First-principles data

film of tetragonal TiAlN2(001) [rock salt (100)] on tetragonal AlInAs2(001) [zincblende (100)] / r²SCAN+rVV10 (remark: this method failed a lab check: work of separation) / work of separation W_sep 1.48 J/m^2
film of cubic NiAl(110) on trigonal CaMg2Sb2(0001) / r²SCAN+rVV10 (remark: this method failed a lab check: work of separation) / work of separation W_sep 1.31 J/m^2
film of orthorhombic AlGaN2(010) [wurtzite (10-10)] on cubic KCl(100) / r²SCAN+rVV10 / work of separation W_sep 0.414 J/m^2 / shortest distance across the interface 2.51 angstrom / interfacial dipole 1.72 eV
film of cubic ScS(100) on cubic SrO(100) / r²SCAN+rVV10 (remark: this method failed a lab check: work of separation) / work of separation W_sep 1.24 J/m^2
film of monoclinic Bi2O3(010) on rhombohedral Bi2GeTe4(0001), coincidence cell 2 / r²SCAN+rVV10 / work of separation W_sep 0.240 J/m^2 / shortest distance across the interface 3.11 angstrom / interfacial dipole -0.216 eV
film of monoclinic InGa3N4(010) [wurtzite (11-20)] on trigonal MgBe2N2(0001) / r²SCAN+rVV10 / work of separation W_sep 1.67 J/m^2 / shortest distance across the interface 1.65 angstrom / interfacial dipole 0.88 eV
film of hexagonal La(0001) on tetragonal TiAlN2(001) [rock salt (100)] / r²SCAN+rVV10 / work of separation W_sep 1.67 J/m^2 / shortest distance across the interface 2.80 angstrom / work function difference (film minus the substrate) 1.73 eV
film of cubic KCl(100) on tetragonal MgF2(110) / r²SCAN+rVV10 / work of separation W_sep 0.369 J/m^2 / shortest distance across the interface 2.77 angstrom / interfacial dipole -0.801 eV
film of orthorhombic SrH2(100) on cubic GaP(110) / r²SCAN+rVV10 / work of separation W_sep 1.23 J/m^2 / shortest distance across the interface 1.62 angstrom / interfacial dipole -1.65 eV
film of orthorhombic Zn2PN3(100) on tetragonal SnO2(100) / r²SCAN+rVV10 / work of separation W_sep 0.61 J/m^2 / shortest distance across the interface 2.02 angstrom / interfacial dipole -0.98 eV
film of hexagonal MoTe2(0001) on trigonal Ge2Sb2Te5(0001) / r²SCAN+rVV10 / work of separation W_sep 0.275 J/m^2 / shortest distance across the interface 3.79 angstrom / interfacial dipole -0.00893 eV
film of hexagonal Ti3SiC2(0001) on tetragonal AlGaAs2(112) [zincblende (110)] / r²SCAN+rVV10 (remark: this method failed a lab check: work of separation) / work of separation W_sep 2.93 J/m^2